First-principles data

[r2SCAN] BiBa2SbO6 (space group R-3, rhombohedral): D_calc = 7.41 g cm⁻³
[r2SCAN] Mo2Ti (space group I4/mmm, tetragonal): electric field gradient (EFG) Vzz at titanium nuclei = -0.52 ×10²¹ V/m², asymmetry parameter η of the Ti EFG tensor = 0.00, abs(CQ) for Ti = 3.11 MHz, highest NQR transition frequency for Ti = 0.667 MHz, electric field gradient (EFG) Vzz at molybdenum nuclei = 0.04 ×10²¹ V/m²